{"formula": "KFeAlF6", "sg": "C2/c", "xc": "r2SCAN+U", "hull distance [meV per atom]": 16, "D_calc [g/cc]": 2.93}
{"formula": "cubic GeMg6O8", "sg": "Fm-3m, cubic", "case": "-0.8% biaxial strain in the (001) plane", "xc": "HSE06+BSE", "real part of the complex refractive index at 589 nm with excitonic effects": 1.816}
{"formula": "tetragonal Nb2Se", "sg": "P4/nmm, tetragonal", "xc": "r2SCAN+rVV10", "ε′(633 nm)": 0.75, "imaginary dielectric function ε2(633 nm)": 19}
{"formula": "HfMoGe", "sg": "Pnma", "xc": "r²SCAN", "frequency increase Δω of the highest Raman mode on a linear contraction of 1% [cm-1]": 15.5}
{"formula": "orthorhombic BaCaCuF6", "sg": "Imma, orthorhombic", "xc": "r²SCAN", "elastic shear modulus [GPa]": 17.8, "Young's modulus [GPa]": 49.5, "Poisson's ratio": 0.39, "D_calc [g/cc]": 4.46, "bulk modulus [GPa]": 68.8, "universal anisotropy": 13}
{"formula": "HfTi5C6", "sg": "P-3m1", "xc": "MS-B86bl", "DOS within ~0.4 eV of EF [states/eV per atom]": 0.144}
{"formula": "Ag2MgSnSe4", "sg": "I-42m", "case": "(001) surface, ending in half a plane of Ag over 2 Se, from the bulk band edges", "xc": "r2SCAN+rVV10", "surface electron affinity χ [eV]": 4.81}
{"formula": "ThCr2Si2-type Co2Se2Tl", "xc": "r²SCAN", "hull distance [meV per atom]": 46, "cohesive energy [eV per atom]": 3.59, "D_calc [g/cc]": 7.61, "energy of formation including the spin-orbit interaction [eV per atom]": -0.243}
{"formula": "spinel Ni3S4", "xc": "vdW-DF3-opt2", "net magnetic moment μ [μB/atom]": 0.00}
{"formula": "IrCuAl2", "sg": "Cmme", "xc": "r²SCAN", "atomic volume [Å³ per atom]": 13.3}
{"formula": "cubic F2Pb", "sg": "Fm-3m, cubic", "measured": "formation enthalpy -675.99 kJ/mol (β, 298.15 K)", "xc": "r²SCAN", "formation enthalpy [eV per atom]": -2.56}
{"formula": "orthorhombic Ag3Ga5Sr2", "sg": "Ibam, orthorhombic", "xc": "r²SCAN", "formation enthalpy [eV per atom]": -0.37}
{"formula": "orthorhombic BaBr6Th", "sg": "Pmma, orthorhombic", "case": "barium self-interstitial", "xc": "r2SCAN+rVV10 with HSE06 band edges", "remark": "further charges may be stable", "300 K emission peak width (FWHM) for capture of a VBM hole by the +1 charge state [eV]": 0.41}
{"formula": "ZrTi2Ni4Sb4", "sg": "I-42m", "case": "holes", "xc": "r2SCAN + SOC", "remark": "The undoped crystal's own electrons and holes change the coefficient by 10 μV/K or more up to 10¹⁸ per cm³ at 600 K and up to 10¹⁹ at 900 K, and the second set's often at heavier doping and lower temperature too. Those values, of which some even have their sign reversed, hang on the gap, and on giving electrons and holes the same relaxation time. HSE06 gives these bands a gap of 0.92 eV", "maximum PF/τ at 300 K [×10¹⁰ W/(m K² s)]": 31, "maximum PF/τ at 600 K [×10¹⁰ W/(m K² s)]": 52, "maximum PF/τ at 900 K [×10¹⁰ W/(m K² s)]": 58}
{"formula": "orthorhombic Mg2N4SiZn2", "sg": "Cmc21, orthorhombic", "xc": "r²SCAN", "formation enthalpy [eV per atom]": -0.75}
{"formula": "tetragonal AlInMnSe4", "sg": "I-4, tetragonal", "case": "(001) surface, top layer a half-occupied layer of Al, then 2 Se, from the bulk band edges", "xc": "HSE06", "valence band maximum below the vacuum level [eV]": 7.48}